Calculated properties

At the r2SCAN level, Au2PdPtSr8 (P2/m) shows a calculated band gap with spin-orbit coupling of 0.00 eV. At the r2SCAN level, the complex formed by a nitrogen-on-phosphorus substitution and the hydrogen interstitial (N(P)–H(i)) in zincblende GaP shows a binding energy (positive if they attract) (N_P(0) + H_i(+1) → N_P–H_i(+1)) of 1.07 eV, a binding energy (positive if they attract) (N_P(0) + H_i(0) → N_P–H_i(0)) of 1.38 eV and a binding energy (positive if they attract) (N_P(0) + H_i(-1) → N_P–H_i(-1)) of 0.58 eV. According to r2SCAN+rVV10, Cl9Cu2HgK3 (C2/m) has a formation energy of -1.4 eV/atom. At the HSE06 level, Br4In2NaTl (P2/m) shows a calculated least direct gap of 1.95 eV, a calculated band gap with spin-orbit coupling of 1.70 eV and a calculated least direct gap with spin-orbit coupling of 1.78 eV.